r2SCAN+SOC gives Ag2PdCl6 [Pnnm] a valence spin splitting of 0.00 meV, a valence spin splitting coefficient α of 0.00 eV Å, a conduction spin splitting of 0.00 meV and a conduction spin splitting coefficient α of 0.00 eV Å.
r2SCAN+SOC gives NaMgBi [P4/nmm] a valence spin splitting of 0.00 meV, a valence spin splitting coefficient α of 0.00 eV Å, a conduction spin splitting of 0.00 meV and a conduction spin splitting coefficient α of 0.00 eV Å.
r2SCAN+SOC gives C<sub>9</sub>H<sub>6</sub>FNO<sub>2</sub> [P2<sub>1</sub>/c] a valence spin splitting of 0.00 meV, a valence spin splitting coefficient α of 0.00 eV Å, a conduction spin splitting of 0.00 meV and a conduction spin splitting coefficient α of 0.00 eV Å.
r2SCAN+SOC predicts that Ba<sub>2</sub>SbO<sub>2</sub>SBr [P2<sub>1</sub>/m] has a valence spin splitting of 0.00 meV, a valence spin splitting coefficient α of 0.00 eV Å, a conduction spin splitting of 0.00 meV and a conduction spin splitting coefficient α of 0.00 eV Å.
r2SCAN+SOC predicts that RbScGeS<sub>4</sub> [P2<sub>1</sub>/m] has a valence spin splitting of 0.00 meV, a valence spin splitting coefficient α of 0.00 eV Å, a conduction spin splitting of 0.00 meV and a conduction spin splitting coefficient α of 0.00 eV Å.
r2SCAN+SOC predicts that C24H20BRb [I-42m] has a valence spin splitting of 0.00 meV and a conduction spin splitting of 0.00 meV.
r2SCAN+SOC gives NaCdP [Pnma] a valence spin splitting of 0.00 meV, a valence spin splitting coefficient α of 0.00 eV Å, a conduction spin splitting of 0.00 meV and a conduction spin splitting coefficient α of 0.00 eV Å.
r2SCAN+SOC gives K<sub>3</sub>PaO<sub>4</sub> [Cmmm] a valence spin splitting of 0.00 meV, a valence spin splitting coefficient α of 0.00 eV Å, a conduction spin splitting of 0.00 meV and a conduction spin splitting coefficient α of 0.00 eV Å.
r2SCAN+SOC predicts that GaTe [R3m] has a valence spin splitting of 0.00 meV, a valence spin splitting coefficient α of 0.09 eV Å, a conduction spin splitting of 23 meV and a conduction spin splitting coefficient α of 0.73 eV Å.
r2SCAN+SOC gives U<sub>3</sub>O<sub>8</sub>(OH)<sub>2</sub> [P-1] a valence spin splitting of 0.00 meV, a valence spin splitting coefficient α of 0.00 eV Å, a conduction spin splitting of 0.00 meV and a conduction spin splitting coefficient α of 0.00 eV Å.
r2SCAN+SOC gives Na<sub>4</sub>PbGe<sub>2</sub>Te<sub>6</sub> [C2] a valence spin splitting of 100 meV and a conduction spin splitting of 78 meV.
r2SCAN+SOC predicts that La3Ta2N5Se2 [I4/mmm] has a valence spin splitting of 0.00 meV, a valence spin splitting coefficient α of 0.00 eV Å, a conduction spin splitting of 0.00 meV and a conduction spin splitting coefficient α of 0.00 eV Å.
r2SCAN+SOC gives GeS [P63mc] a valence spin splitting of 8 meV, a valence spin splitting coefficient α of 0.08 eV Å and a conduction spin splitting of 30 meV.
r2SCAN+SOC predicts that CuInSiS<sub>4</sub> [I-4] has a valence spin splitting of 6 meV, a valence spin splitting coefficient α of 0.17 eV Å and a conduction spin splitting of 0.00 meV.
r2SCAN+SOC gives CsAgCeCl6 [P-31c] a valence spin splitting of 0.00 meV, a valence spin splitting coefficient α of 0.00 eV Å, a conduction spin splitting of 0.00 meV and a conduction spin splitting coefficient α of 0.00 eV Å.